First-principles data

Task: estimate the DFT-r2SCAN result for Al$_3$Pd$_2$Ru (space group P4/mmm).
Answer: ruthenium 4d density of states at the Fermi energy per eV per ruthenium atom 0.31, palladium 4d density of states at the Fermi energy per eV per palladium atom 0.18 and aluminum 3p density of states at the Fermi energy per eV per aluminum atom 0.21

Task: estimate the r2SCAN+rVV10 result for Ba3IrPt (space group R-3m).
Answer: barium 5d density of states at the Fermi energy per eV per barium atom 0.37, iridium 5d density of states at the Fermi energy per eV per iridium atom 0.86 and platinum 5d density of states at the Fermi energy per eV per platinum atom 0.039

Task: estimate the DFT-r2SCAN result for hexagonal Laves phase Os$_2$Gd.
Answer: gadolinium 5d density of states at the Fermi energy per eV per gadolinium atom 0.38, gadolinium 4f density of states at the Fermi energy per eV per gadolinium atom 0.039 and osmium 5d density of states at the Fermi energy per eV per osmium atom 1.01

Q: What does DFT-r2SCAN give for FeTaTi$_3$ (space group C2/m)?
A: The titanium 3d density of states at the Fermi energy per eV per titanium atom is 1.12, the tantalum 5d density of states at the Fermi energy per eV per tantalum atom is 0.87 and the iron 3d density of states at the Fermi energy per eV per iron atom is 0.50.

Task: estimate the DFT-r2SCAN result for Cr4CP2 (space group P-62m).
Answer: chromium 3d density of states at the Fermi energy per eV per chromium atom 0.51, carbon 2p density of states at the Fermi energy per eV per carbon atom 0.095 and phosphorus 3p density of states at the Fermi energy per eV per phosphorus atom 0.080

Q: What does DFT-r2SCAN give for Nb$_3$Sc$_2$Ge$_4$ (space group Pnma)?
A: The scandium 3d density of states at the Fermi energy per eV per scandium atom is 0.30, the niobium 4d density of states at the Fermi energy per eV per niobium atom is 0.61, the germanium 4s density of states at the Fermi energy per eV per germanium atom is 0.005 and the germanium 4p density of states at the Fermi energy per eV per germanium atom is 0.098.

Q: What does DFT-r2SCAN give for PbTl$_2$Pt$_3$Ca$_3$ (space group Amm2)?
A: The calcium 3d density of states at the Fermi energy per eV per calcium atom is 0.24, the platinum 5d density of states at the Fermi energy per eV per platinum atom is 0.20, the thallium 6s density of states at the Fermi energy per eV per thallium atom is 0.045, the thallium 6p density of states at the Fermi energy per eV per thallium atom is 0.56, the lead 6s density of states at the Fermi energy per eV per lead atom is 0.041 and the lead 6p density of states at the Fermi energy per eV per lead atom is 0.62.

Q: What does DFT-r2SCAN give for GaTi$_5$Sb$_2$ (space group I4/mcm)?
A: The titanium 3d density of states at the Fermi energy per eV per titanium atom is 0.94, the gallium 4s density of states at the Fermi energy per eV per gallium atom is 0.004, the gallium 4p density of states at the Fermi energy per eV per gallium atom is 0.10, the antimony 5s density of states at the Fermi energy per eV per antimony atom is 0.005 and the antimony 5p density of states at the Fermi energy per eV per antimony atom is 0.053.